First-principles data

[DFT (PBEsol)] rhombohedral Cd4MgSTe4 (R3m): unit cell volume (hexagonal axes) = 959.6 Å³, number of formula units Z = 3